DFT results

MnAsS4 in #12 by rev-vdW-DF2 → cell volume 226.3 Å³, number of atoms in the cell 12
C8H18P2O4 in #12 by r²SCAN+D3(BJ) → unit cell volume 631.6 Å³, number of formula units Z 2
Cd6SSe2Te3 in #12 by DFT (LDA) → conventional cell volume (24 atoms) 571.9 Å³, volume per atom 23.83 Å³
LaSeH in #187 by DFT-PBEsol → unit-cell volume 57.33 Å³, number of atoms in the cell 3